Simulation summary

Ti5WIr4 (P4/mmm) was studied in r²SCAN, where its formation energy from the elements equals -0.75 eV atom⁻¹.